r2SCAN with HSE06 band edges gives a Cr substitutional on Sc in K4Er3ScO8 (R-3m) a no. of unpaired e⁻ (charge +3) of 0.00, a no. of unpaired e⁻ (charge +2) of 1, a no. of unpaired e⁻ (charge +1) of 2, a no. of unpaired e⁻ (charge 0) of 3, a no. of unpaired e⁻ (charge -1) of 4 and a no. of unpaired e⁻ (charge -2) of 5.

r2SCAN+rVV10 and r2SCAN gives GaAl3Sb4 (P-43m) a Froehlich coupling parameter of the electron polaron of 0.064, a polaron binding energy for electrons of 2.3 meV, an electron polaron effective mass of 0.13 mₑ, a Fröhlich electron-phonon coupling parameter for holes of 0.112, a stabilisation energy of the hole polaron of 4.1 meV and a h⁺ polaron eff. mass of 0.38 mₑ.